{"compound": "Cd2SnSiAs4", "space_group": "I-4", "method": "PBEsol+D3(BJ)", "cell volume [Å³]": 406.2, "number of atoms in the cell": 16, "volume per atom [Å³]": 25.39}